Simulation summary

BaSF (space group C2/m)
functional: PET-MAD-S 1.6 (machine-learned potential)
lowest zone-center optical phonon frequency (negative if imaginary): 71.90 cm-1

Ag2HgSnS3Se (space group Cm), +2% axial strain in the [010] direction
functional: DFT-r2SCAN
lowest zone-center optical phonon frequency (negative if imaginary): 18.42 cm-1